Simulation summary

Within the Bethe-Salpeter equation (on r2SCAN's bands), AlO(OH) (aluminium oxide hydroxide) in R3m (gap: G0W0) is found to have a BSE-calculated electron–hole binding energy of the lowest-lying spin-singlet exciton of 0.693 eV, an E(first bright exciton) − E(S_1) of 0.000 meV, a total oscillator strength of the lowest bright exciton of 2.85 per nm³ and an energy of the lowest singlet exciton relative to the lowest triplet of 132.7 meV.
Li3SiBO5 in P21 was studied in HSE06, where its computed smallest direct gap equals 8.22 eV.